DFT results

According to r2SCAN meta-GGA, GeMn3CoO7 in P63 (remark: another spin order may be lower) has a total magnetic moment of 14.00 μB/formula unit.
At the optB88-vdW level, TiCoSn in F-43m shows a total magnetic moment of 0.8 μB/formula unit.
According to r2SCAN meta-GGA, Hf3Pd4As4 in Pm has a total magnetic moment of 0.00 μB/formula unit.
At the r2SCAN meta-GGA level, Rh3NiGa2 in P-3m1 shows a total magnetic moment of 1.81 μB/formula unit.